Compound	Space group	Functional	Conventional cell volume [Å³]	Number of atoms in the cell	Volume per atom [Å³]
monoclinic Na2ThAu2Se4	C2/m	DFT (r2SCAN)	443.9	18	24.66